Computed values

## ZrNbSiC (P63mc)
DFT (LDA) results
unit cell volume: 114.2 Å³
number of atoms in the cell: 8
volume per atom: 14.28 Å³

## TiH2Se3 (P21)
r²SCAN+D4 results
unit cell volume: 261.2 Å³
number of atoms in the cell: 12

## Zn3Ta2NbF18 (Immm)
DFT-PBEsol results
unit cell volume (Z = 2): 764.0 Å³

## GaB7N4P4 (Pmm2)
GFN1-xTB (tight binding) results
unit cell volume (16 atoms): 205.0 Å³

## hafnium tritelluride (HfTe3) (P21/m)
r²SCAN+rVV10 results
unit cell volume (8 atoms): 233.0 Å³
volume per atom: 29.12 Å³

## rock-salt zirconium carbide (Fm-3m)
DFT-PBEsol results
unit cell volume: 101.8 Å³
number of atoms in the cell: 8
volume per atom: 12.72 Å³

## ZrS2Cl2 (P21/c)
HSE06+D3 results
unit cell volume: 238.1 Å³
number of formula units Z: 2

## Ba2GeTe4 (P21/m)
PET-OMat-S (machine-learned potential) results
unit cell volume: 553.9 Å³
number of atoms in the cell: 14

## L10-ordered FeAu
PET-OMat-S (machine-learned potential) results
unit cell volume (Z = 1): 30.33 Å³

## Mn2Al3Ga3 (C222)
DFT-HSE06 results
remark: doubtful
unit cell volume (16 atoms): 257.5 Å³
volume per atom: 16.10 Å³

## Sr2Fe2Bi2N (C2/m)
PET-OMat-S (machine-learned potential) results
remark: not the ground state
unit cell volume (14 atoms): 325.3 Å³

## Ta5NbC3 (P31m)
SCAN+rVV10 results
unit cell volume: 122.6 Å³
number of formula units Z: 1
volume per atom: 13.62 Å³

## Ag3ReO6 (R-3)
DFT-r2SCAN results
unit cell volume (hexagonal axes): 778.2 Å³
number of formula units Z: 6
volume per atom: 12.97 Å³

## thortveitite-type erbium disilicate
rigid-ion Morse (force field) results
unit cell volume (22 atoms): 284.9 Å³

## MoCo3Ni3 (P4mm)
DFT-r2SCAN results
unit cell volume: 630.0 Å³
number of formula units Z: 8

## rhombohedral Ir3Te8
DFT-r2SCAN results
unit cell volume (hexagonal axes): 823.4 Å³
number of formula units Z: 3
volume per atom: 24.95 Å³

## Mo3Te4 (R-3)
DFT-PBEsol results
unit cell volume (hexagonal axes, Z = 6): 1039 Å³

## FePTe (P21/c)
LDA+U results
unit cell volume: 189.7 Å³
number of formula units Z: 4

## perovskite KZnF3 (Pm-3m)
r²SCAN+D4 results
unit cell volume (5 atoms): 65.85 Å³
volume per atom: 13.17 Å³

## In3Te2S2 (C2/m)
DFT-r2SCAN results
unit cell volume: 374.7 Å³
number of atoms in the cell: 14

## CePt2P2 (I4/mmm)
DFT-PBEsol results
unit cell volume (Z = 2): 167.5 Å³

## BaPbZr2O6 (R3)
DFT-r2SCAN results
unit cell volume (hexagonal axes): 442.5 Å³
number of formula units Z: 3

## Cd2SeTe (P3m1)
DFT-PBE results
unit cell volume: 130.9 Å³
number of atoms in the cell: 4

## Mn4Ni3CuP4 (P-43m)
DFT-r2SCAN results
unit cell volume (Z = 1): 166.1 Å³

## Al2SiS (I-42d)
HSE06+D3 results
unit cell volume (16 atoms): 334.4 Å³
volume per atom: 20.90 Å³

## La3In3Al2 (Cmcm)
DFT-r2SCAN results
unit cell volume (Z = 4): 889.6 Å³

## SiGeS2Se2 (P1)
DFT-HSE06 results
unit cell volume: 154.2 Å³
number of formula units Z: 1

## SnMgSe2 (P63mc)
r²SCAN+rVV10 results
unit cell volume: 225.2 Å³
number of atoms in the cell: 8

## ScAsS (P4/nmm)
r²SCAN+rVV10 results
unit cell volume (Z = 2): 108.1 Å³

## Cd6ZnS7 (I-4m2)
PET-OMat-S+D3(BJ) (machine-learned potential) results
unit cell volume (28 atoms): 680.4 Å³

## MgLa2YN (P4/mmm)
SevenNet-l3i5 (machine-learned potential) results
unit cell volume (Z = 1): 128.5 Å³

## honeycomb sodium iridate
SCAN results
unit cell volume (Z = 4): 267.1 Å³
volume per atom: 11.13 Å³